Computed values

formula	space group	theory	result
monoclinic scandium yttrium nitride (ScYN2)	P2/m	PET-OMAD-S (machine-learned potential)	volume of the unit cell 203.7 Å³; number of formula units Z 4
tetragonal magnesium niobium oxide (MgNb2O6)	P-42_1m	PBE	volume of the unit cell (Z = 2) 212.3 Å³
orthorhombic Hg3STe2	Imm2	PBEsol	volume of the unit cell (Z = 2) 374.2 Å³
hexagonal Zr-Ti compound ZrTi3	P6_3/mmc	PBEsol	volume of the unit cell (8 atoms) 145.4 Å³; volume per atom 18.18 Å³
rutile MnF2	P4_2/mnm	PBE	volume of the unit cell 81.01 Å³; number of atoms in the cell 6; volume per atom 13.50 Å³
B1 YS	-	SevenNet-0 (machine-learned potential)	volume of the unit cell 170.1 Å³; number of formula units Z 4; volume per atom 21.27 Å³
tetragonal Sc-Pt-Au compound Sc3PtAu2	P4/mmm	MACE-MPA-0 (machine-learned potential)	volume of the unit cell 114.6 Å³; number of formula units Z 1
Mo2NiCuAl4	Amm2	r²SCAN+rVV10	volume of the unit cell (Z = 2) 217.9 Å³
orthorhombic Mg2Cd2S3Te	Pmmm	r2SCAN	volume of the unit cell 170.5 Å³; number of formula units Z 1
MnPtNi4	P2/m	r2SCAN	volume of the unit cell (Z = 1) 71.48 Å³; volume per atom 11.91 Å³
monoclinic cesium iodide (CsI2)	C2/m	PBEsol	volume of the unit cell (Z = 4) 623.8 Å³
orthorhombic Y-Co-Ag compound Y2Co2Ag	Cmmm	r2SCAN	volume of the unit cell (Z = 2) 200.8 Å³